Within PBEsol, AlNiCoNb (space group P4_2/mmc) is found to have a ρ of 7.658 g/cm^3 and a mean NN distance of 2.557 Å.